Formula, Space group, Method, Result
C1 Ca1 Cu1 Fe1, "P4/nmm, No. 129", DFT (r2SCAN), absorptive part of the interband relative permittivity at 3 eV 8.3; absorptive part of the interband relative permittivity at 5 eV 6.9
Ir1 Ni1, "C2/m, No. 12", DFT (r2SCAN), absorptive part of the interband relative permittivity at 3 eV 18; absorptive part of the interband relative permittivity at 5 eV 5.7
quadruple perovskite CaCu3Ru4O12, -, DFT (r2SCAN), absorptive part of the interband relative permittivity at 0.5 eV 34; absorptive part of the interband relative permittivity at 0.75 eV 12; absorptive part of the interband relative permittivity at 1.5 eV 6.1
Ni1 Ru1 Ti1 Zn1, "Pmmm, No. 47", DFT (r2SCAN), absorptive part of the interband relative permittivity at 3 eV 23; absorptive part of the interband relative permittivity at 5 eV 8.4